Computed values

| formula | space group | system | method | remark | result |
|---|---|---|---|---|---|
| amorphous Ta54Zr25Al21 oxide | - | - | r2SCAN+rVV10 | a learned potential made the glass | gravimetric density 6.548 g cm⁻³; elastic modulus 115.868 GPa; mean number of nearest neighbours around a cation 5.656; bond length averaged over all bonds 1.988 Å; formation energy per atom -3.203 eV atom⁻¹ |
| ScAu8Al2 | C2/m | - | r²SCAN | - | interband ε<sub>2</sub> at 3 eV 12; interband ε<sub>2</sub> at 5 eV 6.1 |
| ordered Cs0.5K0.5AlCl4 | R-3 | - | r2SCAN+rVV10 | - | absolute value of the nuclear quadrupole coupling constant of potassium 0.012 MHz; frequency of the uppermost K NQR line 0.006 MHz; aluminum electric field gradient (V<sub>zz</sub>) -0.117 ×10²¹ V/m²; Al-site field-gradient asymmetry parameter 0.00; absolute value of the nuclear quadrupole coupling constant of aluminum 0.416 MHz; frequency of the uppermost Al NQR line 0.125 MHz |
| Pd5SbAs | P4/mmm | - | r²SCAN | - | Bader partial charge averaged over Pd sites -0.14 e; Bader partial charge averaged over Sb sites 0.53 e; Bader partial charge averaged over As sites 0.17 e |
| Hf<sub>0.52</sub>Lu<sub>0.48</sub>O<sub>1.76</sub> glass | - | - | r²SCAN | a learned potential made the glass | static dielectric constant ε<sub>0</sub> 16.603 |
| monoclinic BaVO<sub>2</sub>(PO<sub>4</sub>) | P2<sub>1</sub>/c | 300 K | r²SCAN | - | 3rd-order/2nd-order force ratio in percent for thermal displacements with classical statistics 14; Γ<sub>4ph</sub> as a percentage of Γ<sub>total</sub> for heat-carrying phonons 14; percentage of κ<sub>lat</sub> carried by phonon coherences 17 |
| orthorhombic Pt<sub>2</sub>InGe | Pmmn | - | r²SCAN | - | ΔE<sub>f</sub> -0.58 eV atom⁻¹ |
| Li2AgF4 | C2/c | - | r²SCAN | - | silver electric field gradient (V<sub>zz</sub>) -8.85 ×10²¹ V/m²; Ag-site field-gradient asymmetry parameter 0.42 |